DFT results

At the PBEsol+D3 level, Ca₅Bi₂O₂ in #123 (+1.2% isotropic strain within the (001) plane) shows an atomic volume of 23.5 Å³/atom.